Computed values

Ti (0001) contact to 1L WSi2N4 by r2SCAN+rVV10 -> unrelaxed work of separation W_sep 1.32 J m-2, height of the monolayer above the substrate surface 2.24 Å, contact work function 4.68 eV, sheet-induced vacuum level shift -1.06 eV